At the DFT-PBEsol level, orthorhombic Rb₄I₃BrF₄ (Amm2) (+1% uniaxial strain along [001]) shows an E_strained − E_unstrained of 0.438 meV/atom and a uniaxial normal stress (compression negative) of 0.476 GPa.

At the r2SCAN+U level, orthorhombic ZrCuKF₇ (Cmcm) shows an unsigned quadrupole coupling constant (QCC) of Cu of 118 MHz, a highest-frequency Cu NQR line of 63.4 MHz, a zz component of the Zr electric-field-gradient tensor in its principal axis system of -8.51 ×10²¹ V/m², an electric field gradient asymmetry η at the zirconium nucleus of 0.55, an unsigned quadrupole coupling constant (QCC) of Zr of 36.2 MHz and a highest-frequency Zr NQR line of 10.3 MHz.